Simulation summary

Crystal  Symmetry  Case  Theory  Remark  Result
Li6Mg2SnSe6  R-3  carriers: holes  HSE06 with spin-orbit coupling where it matters, at 300 K  -  density-of-states mass of the holes in HSE06 4.09 mₑ
LiAgO  I4/mmm  -  HSE06 with spin-orbit coupling where it matters, at 300 K  -  density-of-states mass of the holes in HSE06 2.00 mₑ
ordered Ga0.25Al0.75N  Pm  -  DFT-HSE06  -  density-of-states mass of the holes in HSE06 2.47 mₑ; complexity factor of the holes in HSE06 1.7; hole mass in HSE06, in the lightest direction 1.36 mₑ; hole mass in HSE06, in the heaviest direction 3.10 mₑ; least vertical distance from the holes' band to the next, near its edge, in HSE06 0.01 eV; assured complexity factor of the holes in HSE06 1.7
HoAgTe2  P-421m  -  HSE06 with spin-orbit coupling where it matters, at 300 K  without spin-orbit coupling  density-of-states mass of the holes in HSE06 0.39 mₑ